Calculated properties

Q: What does DFT-r2SCAN give for BaCaS2O8 in P-3m1, trigonal?
A: The ab-plane hole mass is 1.9 m₀.

Task: estimate the r2SCAN+U+rVV10 result for Rb3Mn2Cl7 in I4/mmm.
Answer: ab-plane hole mass 7.5 m₀ and m*h,∥c 4.6 m₀

Q: What does DFT-r2SCAN give for KTlH2Cl4 in I422?
A: The ab-plane hole mass is 0.98 m₀ and the m*h,∥c is 0.59 m₀.

Q: What does r2SCAN+rVV10 give for Tm2BaS4 in Pnma, orthorhombic?
A: The a-axis hole effective mass is 0.46 m₀, the m*h,∥c is 1.7 m₀ and the b-axis hole mass mh,b is 2.3 m₀.

Q: What does r2SCAN+U+rVV10 give for Mn2SrCs3Br9 in P-3m1, trigonal?
A: The ab-plane hole mass is 2.8 m₀ and the m*h,∥c is 7.0 m₀.

Task: estimate the DFT-r2SCAN result for VPaLiS4 in Imma, orthorhombic.
Answer: a-axis hole effective mass 1.8 m₀, b-axis hole mass mh,b 13 m₀ and m*h,∥c 21 m₀

Q: What does DFT-r2SCAN give for URuS3 in Pnma?
A: The m*h,∥c is 2.2 m₀, the a-axis hole effective mass is 2.8 m₀ and the b-axis hole mass mh,b is 30 m₀.

Task: estimate the r2SCAN+rVV10 result for C16H14BrNO4 in P21, monoclinic.
Answer: b-axis hole mass mh,b 4.0 m₀ and hole effective mass at 7° from the c axis 18 m₀

Task: estimate the r2SCAN+rVV10 result for C24H16F4N2O4 in P-1, triclinic.
Answer: hole effective mass mh* at 11° to the [011] axis 5.2 m₀, hole effective mass at 21 degrees from the direction perpendicular to the bc plane 8.7 m₀ and hole effective mass mh* at 29° to the [01−1] axis 41 m₀

Task: estimate the r2SCAN+rVV10 result for AcTb3S6 in P21/m, monoclinic.
Answer: hole effective mass mh* at 4° to the [10−1] axis 0.35 m₀, b-axis hole mass mh,b 1.1 m₀ and hole effective mass mh* at 6° to the [101] axis 1.7 m₀

Q: What does r2SCAN+U give for FeP2O6 in C2/c, monoclinic?
A: The hole effective mass at 22 degrees from the direction perpendicular to the bc plane is 7.1 m₀.

Q: What does DFT-r2SCAN give for Ga2(HPO3)3·4H2O in P21, monoclinic?
A: The b-axis hole mass mh,b is 23 m₀ and the mh* along [101] is 24 m₀.